Computed values

When CsTlI3 in Pm-3m is calculated with PBE, the conventional cell volume is 248.3 Å³ and the number of atoms in the cell is 5.

When ThIr2BeSi in I4mm is calculated with r2SCAN, the conventional cell volume is 165.1 Å³ and the number of atoms in the cell is 10.

We ran r2SCAN on Sc4P3Te in P63/mmc and found that its conventional cell volume (16 atoms) is 324.2 Å³.

When TiSe2 in Pbcn is calculated with r2SCAN, the conventional cell volume (Z = 4) is 265.3 Å³.